Calculated properties

TaRhCoZn(100) (I-4m2) (thickness t = 4.0 Å) was studied in DFT (LDA), where its work function equals 4.6 eV. Within DFT-r2SCAN, Ca2Au2GaAl3 (Cm) is found to have a states at Fermi level with spin-orbit coupling of 0.29 per eV per atom. Within DFT-r2SCAN, a neutral Nb vacancy in LiNbO2 (P63/mmc) (Nb-rich) is found to have a formation energy of 3.9 eV. Within r²SCAN+rVV10, ordered CdTe0.25Se0.75 (P-43m) (evaluated at temperature T = 300 K) is found to have a cubic forces at classical thermal displacements percent of harmonic of 24, a four phonon percent of heat carrying phonons scattering of 33 and a tunnelling percent of conductivity of 3. Ca2Ir3PtSi4 (P-4m2) was studied in DFT-r2SCAN, where its interband ε2 (0.5 eV) equals 51, its interband ε2 (0.75 eV) equals 60, its interband ε2 (1 eV) equals 48, its interband ε2 (1.25 eV) equals 40, its interband ε2 (1.5 eV) equals 30 and its interband ε2 (2 eV) equals 14. Within DFT-PBEsol, HfZrZnIn (I4/mmm) is found to have a lowest optical phonon at the zone centre (negative if imaginary) of 75.24 cm⁻¹. Within DFT-r2SCAN, Ca2Ag7Al3 (P2/m) is found to have a states at the Fermi level per eV per atom of its element (Ca 3d) of 0.44, a states at the Fermi level per eV per atom of its element (Ag 4d) of 0.055 and a states at the Fermi level per eV per atom of its element (Al 3p) of 0.60. Within DFT-r2SCAN, TaCuZn2 (P4/mmm) is found to have a bulk modulus of 153 GPa. Within DFT-r2SCAN, SrZn12 (I4/mmm) is found to have a plasma frequency of 5.86 eV, a rms Fermi velocity of 9.35 ×10⁵ m/s, a resistivity times mean free path of 14.4 ×10⁻¹⁶ Ω m², a lowest plasma frequency of 4.99 eV, a highest plasma frequency of 7.29 eV and a resistivity times mean free path along best axis of 10.3 ×10⁻¹⁶ Ω m². Within DFT-HSE06, Ag6TeF12 (R-3) is found to have a calculated gap of one spin of 3.91 eV. zinc iodate (P21) was studied in r²SCAN+rVV10, where its net magnetic moment equals 0.0 μB per atom. A neutral O vacancy in La8Cu7O19 (C2/c) (site 8f at 0.05 0.47 0.97, O-rich) was studied in DFT-r2SCAN, where its unrelaxed formation energy equals 3.29 eV and its change of net moment equals 2 μB. Fe2Pt2Pd5 (C2/m) (spins ferromagnetic) was studied in OFR2, where its net magnetic moment equals 0.9 μB per atom. Within r²SCAN+U, Co3AsO8 (C2/m) is found to have an electron mass (at 13° from the normal to the ab plane) of 3.3 m_e, an electron mass (at 13° from a) of 4.0 m_e and an electron mass (along b) of 5.2 m_e. Within r²SCAN shifted to the HSE06 gap, RaPuF6 (R-3m) is found to have an onset of direct absorption at 1 per μm of 3.98 eV, a calculated onset above band gap of 0.01 eV, an onset of direct absorption at 10 per μm of 7.48 eV, a direct absorption at 589 nm of 0.00 per μm and an efficiency of an ideal solar cell 0.5 μm thick by direct absorption of 0.0 %. Within r²SCAN shifted to the HSE06 gap, Rb2Cu2US4 (C2/m) is found to have a refractive index at 589 nm (nearly perpendicular to the ab plane) of 2.21, a refractive index at 589 nm (at 3° from a) of 2.63 and a refractive index at 589 nm (along b) of 2.68. Within DFT-PBEsol, GeSi2 (I41/amd) (+1% uniaxial strain along [100]) is found to have a lowest optical phonon at the zone centre (negative if imaginary) of 95.87 cm⁻¹, a mean lattice thermal conductivity at 300 K of 54.89 W/(m K), a lattice thermal conductivity across the c axis at 300 K of 62.16 W/(m K) and a mean lattice thermal conductivity at 300 K with a single isotope of each element of 62.90 W/(m K). Within DFT-HSE06, Sr2HfO4 (Pbca) is found to have a calculated band gap of 5.7 eV. CsSc2Ge2 (I4/mmm) was studied in r²SCAN+rVV10, where its volume equals 32 Å³ per atom. Within DFT-r2SCAN, the (11-1) surface of Ni2PtSi4 (C2/m) (no spin) is found to have a work function of 4.9 eV. A S-on-Cl substitution (S_Cl) (site 1 of 2) in Li6NCl3 (P-3m1) (substitution level 1/12) was studied in DFT-HSE06, where its calculated gap between filled and empty levels equals 0.000 eV. Within TASK, B2 VRu is found to have a density of states within about 0.4 eV of the Fermi level of 1.544 states/eV per atom. Within DFT-r2SCAN, SrPdPt2O6 (Cmmm) is found to have a formation energy of -1.2 eV per atom. Within r²SCAN+rVV10 with HSE06 band edges, the orthorhombic AlGaN2(100) [wurtzite (11-20)]/monoclinic Nb2O5(100) heterojunction is found to have a valence offset (film less substrate) of 1.02 eV and a conduction offset (film less substrate) of 1.30 eV.